DFT results

Calculations on B substituting for P in ZrIrP (Pnma) (1 in 8) with r2SCAN yield an energy of substitution of 1.3 eV.
With LDA, we obtain for a Si dopant on an Al site (Si_Al) in Ag₄Zn₂Al (Cmmm) (1-in-4 replacement) (remark: doubtful: it includes the strain energy of another functional's geometry) an energy of substitution of 0.7 eV.
With SevenNet-l3i5+D3(BJ) (machine-learned potential), we obtain for a Sn dopant on a Se site (Sn_Se) (site 1 of 2) in ε-gallium selenide (1-in-16 replacement) an energy of substitution of 1.8 eV.
With PET-OMat-S+D3(BJ) (machine-learned potential), we obtain for a Co dopant on a Zn site (Co_Zn) in Cu₂ZnGeTe₄ (I4̄2m) (1-in-4 replacement) an energy of substitution of 1.1 eV.